{"formula": "In6LuScO2", "sg": "Fm-3m", "xc": "r²SCAN", "unit cell volume [Å³]": 847.3, "number of atoms in the cell": 40}
{"formula": "Nb2Sn", "sg": "I4/mmm", "xc": "LDA", "unit cell volume (6 atoms) [Å³]": 111.1, "volume per atom [Å³]": 18.51}
{"formula": "MgZnNiPtS4", "sg": "P-1", "xc": "r2SCAN+rVV10", "unit cell volume [Å³]": 585.6, "number of atoms in the cell": 32, "volume per atom [Å³]": 18.30}
{"formula": "Te2Cl", "sg": "Pnma", "xc": "r2SCAN+rVV10", "unit cell volume [Å³]": 749.8, "number of formula units Z": 8}
{"formula": "Be2Sn2As3P", "sg": "C2", "xc": "r2SCAN+rVV10", "unit cell volume [Å³]": 342.4, "number of formula units Z": 2}
{"formula": "PtAs2", "sg": "C2/c", "xc": "PBEsol", "unit cell volume (Z = 4) [Å³]": 235.0, "volume per atom [Å³]": 19.58}
{"formula": "PrFe2GaP", "sg": "I4mm", "xc": "SevenNet-l3i5 (machine-learned potential)", "unit cell volume (10 atoms) [Å³]": 162.7, "volume per atom [Å³]": 16.27}
{"formula": "SnGe2SiO8", "sg": "C2", "xc": "PBE", "unit cell volume [Å³]": 393.4, "number of formula units Z": 2, "volume per atom [Å³]": 16.39}
{"formula": "Cu3PS4", "sg": "Pm", "xc": "PET-OMAD-S (machine-learned potential)", "unit cell volume [Å³]": 136.4, "number of atoms in the cell": 8}
{"formula": "Ca2PbWO6", "sg": "C2/m", "xc": "OFR2", "unit cell volume (20 atoms) [Å³]": 282.1}
{"formula": "PtPdGeSi", "sg": "Pmn21", "xc": "PBEsol", "unit cell volume [Å³]": 123.3, "number of formula units Z": 2}
{"formula": "Ti2TaTl", "sg": "P4/mmm", "xc": "r²SCAN", "unit cell volume (4 atoms) [Å³]": 74.24, "volume per atom [Å³]": 18.56}